DFT results

Crystal & Space group & Functional & Remark & Result \\
\hline
Ga1 In3 Pt4 Ta4 & P$\bar{4}$3m, No. 215 & r2SCAN+rVV10 & - & unit cell volume 233.0 Å³; number of atoms in the cell 12 \\
TaS3 & P21/m & r2SCAN+rVV10 & - & unit cell volume (8 atoms) 144.3 Å³; volume per atom 18.04 Å³ \\
Ge2 La1 Pt1 Sn1 & I4mm, No. 107 & rev-vdW-DF2 & - & unit cell volume (Z = 2) 230.2 Å³ \\
Cu4 Ga4 S1 Se1 Te6 & Pm, No. 6 & GGA-PBEsol & - & unit cell volume (16 atoms) 338.4 Å³ \\
Cu & Fm$\bar{3}$m, No. 225 & r2SCAN+D3(BJ) & - & unit cell volume 44.68 Å³; number of atoms in the cell 4; volume per atom 11.17 Å³ \\
4H-SiC & - & PET-OMAD-S (machine-learned potential) & - & unit cell volume (Z = 4) 82.82 Å³ \\
Li1 O9 Re1 V2 & P2, No. 3 & r²SCAN & - & unit cell volume (13 atoms) 187.6 Å³; volume per atom 14.43 Å³ \\
Ir1 Na2 Ni1 & R3m, No. 160 & vdW-DF2 & - & unit cell volume (hexagonal axes, 12 atoms) 241.2 Å³ \\
Li2 Nb1 O6 Ta1 & R3, No. 146 & GGA-PBEsol & - & unit cell volume (hexagonal axes) 315.3 Å³; number of formula units Z 3 \\
Ba1 O6 Ru1 Sr2 & P2$_{1}$, No. 4 & r²SCAN & - & unit cell volume 301.6 Å³; number of formula units Z 2 \\
Ga1 Sb1 Te1 & Pnma, No. 62 & r²SCAN & - & unit cell volume 799.0 Å³; number of atoms in the cell 24 \\
O5 Te1 Zn2 & C2/c, No. 15 & r²SCAN & - & unit cell volume 356.8 Å³; number of formula units Z 4 \\
Al2 La1 Lu1 O6 & Imm2, No. 44 & SevenNet-0 (machine-learned potential) & - & unit cell volume (Z = 2) 213.4 Å³ \\
CsCl-type LiAg & Pm$\bar{3}$m, No. 221 & r2SCAN+rVV10 & - & unit cell volume (2 atoms) 30.57 Å³ \\
Mn1 Mo1 O6 Sr2 & I4/mmm, No. 139 & r²SCAN & - & unit cell volume (20 atoms) 245.0 Å³ \\
betaII-Li$_{2}$ZnSiO$_{4}$ & - & r²SCAN & - & unit cell volume (Z = 2) 161.0 Å³; volume per atom 10.06 Å³ \\
Ag3 Ca8 Zn1 & P422, No. 89 & r²SCAN & - & unit cell volume (12 atoms) 372.5 Å³ \\
Ag2Zr2Zn & I4/mmm & DFT-LDA & - & unit cell volume (10 atoms) 174.8 Å³; volume per atom 17.48 Å³ \\
Ba1 Po2 Ra1 & P$\bar{3}$m1, No. 164 & r²SCAN & - & unit cell volume 196.9 Å³; number of formula units Z 1 \\
MgCu2Zn4 & I4/mmm & PET-OMAD-S (machine-learned potential) & - & unit cell volume (Z = 2) 196.5 Å³; volume per atom 14.03 Å³ \\
Cl4 Cu1 Sc1 & Cmcm, No. 63 & r2SCAN+D4 & - & unit cell volume 534.5 Å³; number of formula units Z 4 \\
As2 Fe2 H2 O10 Pb1 & C2/m, No. 12 & DFT-LDA & doubtful & unit cell volume (34 atoms) 368.5 Å³; volume per atom 10.84 Å³ \\
Hf2 Pd6 Ti1 Zr3 & Cmmm, No. 65 & GGA-PBEsol & - & unit cell volume 420.4 Å³; number of atoms in the cell 24 \\
B2 O9 S2 & C2, No. 5 & r2SCAN+rVV10 & - & unit cell volume 271.7 Å³; number of atoms in the cell 26 \\
N2 O1 Ta1 Y1 & P4mm, No. 99 & GGA-PBEsol & doubtful: it relaxed to a cell whose proportions differ from the given one's by over 8% & unit cell volume (5 atoms) 66.29 Å³; volume per atom 13.26 Å³ \\
Co1 Ga3 Ni12 & P4/mmm, No. 123 & GGA-PBEsol & - & unit cell volume (16 atoms) 173.4 Å³ \\
Si2GeSn & Fmm2 & r²SCAN & - & unit cell volume 406.3 Å³; number of atoms in the cell 16; volume per atom 25.39 Å³ \\
Cu1 Mg1 O2 & Cmme, No. 67 & r²SCAN & - & unit cell volume 150.7 Å³; number of atoms in the cell 16; volume per atom 9.420 Å³ \\
Heusler LiPd$_{2}$Ge & - & MACE-MPA-0 (machine-learned potential) & - & unit cell volume (Z = 4) 227.4 Å³; volume per atom 14.21 Å³ \\
Hf8 Pt1 & I4/mmm, No. 139 & PET-MAD-S 1.6 (machine-learned potential) & - & unit cell volume (18 atoms) 377.6 Å³ \\
Mg1 O4 Zn3 & Pm$\bar{3}$m, No. 221 & GGA-PBEsol & - & unit cell volume 76.95 Å³; number of formula units Z 1 \\
AsGa2N3 & Imm2 & MACE-MPA-0+D3(BJ) (machine-learned potential) & doubtful: it relaxed to a cell whose proportions differ from the given one's by over 8% & unit cell volume 155.4 Å³; number of formula units Z 2; volume per atom 12.95 Å³ \\